First-principles data

formula & space group & method & average of the 4 shortest interatomic distances from the Sb site [angstrom] \\
\hline
AsBa2P3Sb2Sr & Cm & DFT-r2SCAN & 2.849 \\